Calculated properties

crystal & symmetry & case & theory & calculated band gap [eV] \\
\hline
ordered Ga0.625Al0.375Te0.125Se0.875 & P3m1 & under biaxial strain of -0.75% in the (0001) plane & vdW-DF-cx & 0.44 \\
Ac4Ni3Pt2Hf5Ge4As2F10 & R3m & - & DFT-HSE06 & 0.37 \\